Calculated properties

compound & space group & case & theory & remark & defect formation energy E^f for a mid-gap Fermi level [eV] \\
\hline
3C-SiC & F-43m & Ru on C's site, in the growth that favours it most & r2SCAN with HSE06 band edges & further charges may be stable & 5.97 \\
schafarzikite-type MgSb2O4 & - & Al substitutional on Mg (Al(Mg)), in the growth that favours it most & r2SCAN with HSE06 band edges & - & -0.09 \\
diamond cubic silicon & Fd-3m & Al substitutional (Al(Si)), in the growth that favours it most & r2SCAN with HSE06 band edges & - & 0.88 \\
Be2SnGeAs4 & I-4 & Dy on Sn's site, in the growth that favours it most & r2SCAN with HSE06 band edges & - & 2.11 \\
YSc2In3Se6 & C2/m & Y vacancy (V(Y)), in the growth that favours it most & r2SCAN+rVV10 with HSE06 band edges & - & -0.54 \\
Mg2CdSe3 & Cc & Co substitutional on Mg (Co(Mg)), site 4a at 0 0.08 0, in the growth that favours it most & r2SCAN+rVV10 with HSE06 band edges & - & 0.23 \\
LiNbO3-type zinc metagermanate & R3c & F substitutional on O (F(O)), in the growth that favours it most & r2SCAN with HSE06 band edges & further charges may be stable & -0.59 \\
BiGaTe & Cm & Br on Te's site, site 2a at 0.25 0 0.68, in the growth that favours it most & r2SCAN+rVV10 with HSE06 band edges & further charges may be stable & 0.69 \\